First-principles data

## LiAg4 (space group I4/m)
DFT-r2SCAN results
resistivity at 300 K of a square wire 8 nm wide in r2SCAN: 17.3 μΩ cm